First-principles data

r2SCAN run on CuCd₂InS₄ (copper cadmium indium sulfide) [I4̄2m, tetragonal] finished: isochoric heat capacity (50 K) = 66.4 J/(mol K), isochoric heat capacity (100 K) = 118.4 J/(mol K), isochoric heat capacity (200 K) = 168.8 J/(mol K), isochoric heat capacity (298 K) = 184.0 J/(mol K), isochoric heat capacity (600 K) = 195.2 J/(mol K), isochoric heat capacity (1000 K) = 198.4 J/(mol K)
r2SCAN+U run on DyNi(SO₄)(OH)₃ [Pnma, orthorhombic] finished: isochoric heat capacity (50 K) = 31 J/(mol K), isochoric heat capacity (100 K) = 78 J/(mol K), isochoric heat capacity (200 K) = 146 J/(mol K), isochoric heat capacity (298 K) = 191 J/(mol K), isochoric heat capacity (600 K) = 257 J/(mol K), isochoric heat capacity (1000 K) = 286 J/(mol K)
r2SCAN+rVV10 run on Ag₃NbTe₄ (silver niobium telluride) [P4̄3m, cubic] finished: isochoric heat capacity (50 K) = 93.6 J/(mol K), isochoric heat capacity (100 K) = 152.8 J/(mol K), isochoric heat capacity (200 K) = 184.8 J/(mol K), isochoric heat capacity (298 K) = 192.8 J/(mol K), isochoric heat capacity (600 K) = 197.6 J/(mol K), isochoric heat capacity (1000 K) = 199.2 J/(mol K)
r2SCAN+rVV10 run on Ba₂GaSbS₅ [Pnma, orthorhombic] finished: isochoric heat capacity (50 K) = 75.6 J/(mol K), isochoric heat capacity (100 K) = 141.3 J/(mol K), isochoric heat capacity (200 K) = 192.6 J/(mol K), isochoric heat capacity (298 K) = 208.8 J/(mol K), isochoric heat capacity (600 K) = 220.5 J/(mol K), isochoric heat capacity (1000 K) = 223.2 J/(mol K)
r2SCAN+rVV10 run on Y₃Ag₄InS₈ (yttrium silver indium sulfide) [R3̄m, rhombohedral] finished: isochoric heat capacity (50 K) = 155 J/(mol K), isochoric heat capacity (100 K) = 267 J/(mol K), isochoric heat capacity (200 K) = 354 J/(mol K), isochoric heat capacity (298 K) = 376 J/(mol K), isochoric heat capacity (600 K) = 394 J/(mol K), isochoric heat capacity (1000 K) = 397 J/(mol K)
r2SCAN run on NaAg(NO₂)₂ [Fdd2, orthorhombic] finished: isochoric heat capacity (50 K) = 53.6 J/(mol K), isochoric heat capacity (100 K) = 99.2 J/(mol K), isochoric heat capacity (200 K) = 133.6 J/(mol K), isochoric heat capacity (298 K) = 148.0 J/(mol K), isochoric heat capacity (600 K) = 174.4 J/(mol K), isochoric heat capacity (1000 K) = 188.0 J/(mol K)
r2SCAN run on SrGaAlS₄ (strontium gallium aluminum sulfide) [P4/nbm, tetragonal] finished: isochoric heat capacity (50 K) = 39.9 J/(mol K), isochoric heat capacity (100 K) = 87.5 J/(mol K), isochoric heat capacity (200 K) = 135.8 J/(mol K), isochoric heat capacity (298 K) = 154.0 J/(mol K), isochoric heat capacity (600 K) = 168.7 J/(mol K), isochoric heat capacity (1000 K) = 172.2 J/(mol K)
r2SCAN+rVV10 run on TaSbF₁₀ [P1̄, triclinic] finished: isochoric heat capacity (50 K) = 65 J/(mol K), isochoric heat capacity (100 K) = 133 J/(mol K), isochoric heat capacity (200 K) = 204 J/(mol K), isochoric heat capacity (298 K) = 240 J/(mol K), isochoric heat capacity (600 K) = 280 J/(mol K), isochoric heat capacity (1000 K) = 292 J/(mol K)
r2SCAN+rVV10 run on RbSmSe₂ (rubidium samarium selenide) [R3̄m, rhombohedral] finished: isochoric heat capacity (50 K) = 47.6 J/(mol K), isochoric heat capacity (100 K) = 80.0 J/(mol K), isochoric heat capacity (200 K) = 94.0 J/(mol K), isochoric heat capacity (298 K) = 97.2 J/(mol K), isochoric heat capacity (600 K) = 99.2 J/(mol K), isochoric heat capacity (1000 K) = 99.6 J/(mol K)
r2SCAN run on Li₂CeP₂ (lithium cerium phosphide) [P3̄m1, trigonal] finished: isochoric heat capacity (50 K) = 17.0 J/(mol K), isochoric heat capacity (100 K) = 53.0 J/(mol K), isochoric heat capacity (200 K) = 95.5 J/(mol K), isochoric heat capacity (298 K) = 110.0 J/(mol K), isochoric heat capacity (600 K) = 121.0 J/(mol K), isochoric heat capacity (1000 K) = 123.5 J/(mol K)
r2SCAN run on Mn₃Co₂₀B₆ (manganese cobalt boride) [Fm3̄m, cubic] finished: isochoric heat capacity (50 K) = 84 J/(mol K), isochoric heat capacity (100 K) = 296 J/(mol K), isochoric heat capacity (200 K) = 525 J/(mol K), isochoric heat capacity (298 K) = 615 J/(mol K), isochoric heat capacity (600 K) = 693 J/(mol K), isochoric heat capacity (1000 K) = 710 J/(mol K)
r2SCAN+U run on K₂CoF₄ (potassium cobalt fluoride) [C2/m, monoclinic] finished: isochoric heat capacity (50 K) = 41.3 J/(mol K), isochoric heat capacity (100 K) = 96.6 J/(mol K), isochoric heat capacity (200 K) = 142.8 J/(mol K), isochoric heat capacity (298 K) = 158.2 J/(mol K), isochoric heat capacity (600 K) = 170.1 J/(mol K), isochoric heat capacity (1000 K) = 172.9 J/(mol K)